Compound  Space group  Functional  Result
Cs<sub>4</sub>Au<sub>2</sub>PAs  Amm2  DFT (PBEsol)  unit cell volume 550.8 Å³; number of formula units Z 2
Ge<sub>2</sub>H<sub>8</sub>NO<sub>2</sub>P  P2<sub>1</sub>/c  HSE06+D3  unit-cell volume 691.8 Å³; number of formula units Z 4